Computed values

tetragonal lithium orthoniobate (Li3NbO4) [I-42m] was studied in HSE06, where its effective mass of electrons equals 2.25 m_e. monoclinic Na3Y2NpSe6 [C2/m] was studied in r²SCAN+rVV10, where its maximum spin moment within an atomic sphere equals 3.70 μ_B. Within r2SCAN, triclinic vanadium(III) sulfide (V2S3) [P-1] is found to have a V 3d contribution to N(E_F) in states per eV per V atom of 0.35 and a S 3p contribution to N(E_F) in states per eV per S atom of 0.099. monoclinic Ba5SnTe6 [C2/m] was studied in r²SCAN+rVV10, where its 5p-projected electron count per Ba site in the occupied bands equals 6.0, its occupied Ba 5p band centre relative to the VBM equals -12.60 eV, its 5s-projected electron count per Sn site in the occupied bands equals 2.0, its occupied Sn 5s band centre relative to the VBM equals -5.22 eV, its 5p-projected electron count per Sn site in the occupied bands equals 1.8 and its 5s-projected electron count per Te site in the occupied bands equals 1.8. Hf2Ni2InBi [I-42d] (at 600 K) was studied in r2SCAN, where its 50% thermal conductivity accumulation frequency at 100 nm grain size equals 70 1/cm and its 90% thermal conductivity accumulation frequency at 100 nm grain size equals 115 1/cm. Within r2SCAN, monoclinic Ba2TeO5 [C2] is found to have a dominant Raman mode frequency of 695 1/cm, an area percentage of the strongest Raman peak of 20, a Raman efficiency of the strongest peak of 86 ×10⁻⁹ per cm per sr, a summed Raman efficiency ΣS_i (all peaks) of 420 ×10⁻⁹ per cm per sr and an isotropic average of the electronic dielectric tensor of 2.98. tetragonal Zr2Pt3CuSi4 [P-4m2] was studied in r2SCAN, where its interband contribution to ε_2 at 3 eV equals 16 and its interband contribution to ε_2 at 5 eV equals 8.9. Within HSE06, substitutional W on the Ni site at the NiSi(010)/Si(001) interface (1.69×10¹⁴ per cm²) (remark: an idealized interface; the same calculation in r2SCAN failed its lab check) is found to have a bulk-to-interface segregation energy ΔE_seg (NiSi bulk reference) of -0.66 eV and a ΔSBH for electrons (doped − undoped) of 0.07 eV. Within r2SCAN, orthorhombic Sc3TiN4 [Cmmm] is found to have a ΔE_f of -2.12 eV per atom. Cd3Zn5S8 [P3m1] was studied in PBEsol (remark: doubtful), where its orientationally averaged electronic relative permittivity ε_r,∞ equals 6.252, its average κ_L at 300 K equals 7.289 W/m·K, its lattice thermal conductivity κ_⊥ (normal to c) at 300 K equals 8.343 W/m·K, its κ_L along the c axis at 300 K equals 5.179 W/m·K, its isotropic average of the lattice thermal conductivity tensor at 300 K in the absence of isotopic disorder equals 7.625 W/m·K and its orientationally averaged refractive index in the long-wavelength limit equals 2.500. monoclinic Sm3SbO3 [C2/m] (at 300 K) was studied in r2SCAN, where its phonon thermal conductivity in the a direction inside one 100 nm grain equals 1.6 W/m·K, its intragranular κ_lat along the b axis (grain size 100 nm) equals 2.9 W/m·K and its lattice thermal conductivity along the c axis within a single 100 nm grain equals 1.4 W/m·K. Within Meep, on r²SCAN, Fe5Ir [Cmmm] is found to have a wire-grid PER at 193 nm of 13.2 dB and a wire-grid polarizer transmittance at 193 nm of 27 %. cubic Fr2NaEuF6 [Fm-3m] was studied in r2SCAN, where its principal component of the electric field gradient at the francium site equals -0.24 ×10²¹ V/m², its asymmetry parameter of the electric field gradient at Fr equals 0.00, its principal component of the electric field gradient at the sodium site equals -0.041 ×10²¹ V/m², its asymmetry parameter of the electric field gradient at Na equals 0.00, its absolute value of the nuclear quadrupole coupling constant of sodium equals 0.102 MHz and its highest-frequency Na NQR line equals 0.051 MHz. Within r²SCAN + SOC, holes in Mg3Nb6O11 [P-3m1] (remark: The undoped crystal's own electrons and holes change the coefficient by 10 μV/K or more up to 10¹⁹ per cm³ at 600 K and up to 10²⁰ at 900 K, and the second set's often at heavier doping and lower temperature too. Those values, of which some even have their sign reversed, hang on the gap, and on giving electrons and holes the same relaxation time. r2SCAN usually makes a gap too narrow. HSE06 gives these bands a gap of 1.20 eV) is found to have a maximum S²σ/τ at 300 K of 10 ×10¹⁰ W/(m K² s), a maximum S²σ/τ at 600 K of 27 ×10¹⁰ W/(m K² s) and a maximum S²σ/τ at 900 K of 38 ×10¹⁰ W/(m K² s). Within r²SCAN+U, orthorhombic SrVO3 [Cmcm] is found to have a μ_0M of 0.13 T. Within r2SCAN, tetragonal MgMnCo2C [P4/mmm] is found to have a ρ × λ (worst axis) of 21.7 ×10⁻¹⁶ Ω m².